Cs4RbBr5 (R-3m) by r2SCAN, harmonic, at constant volume → harmonic heat capacity at 298 K by r2SCAN 247 J/(mol K)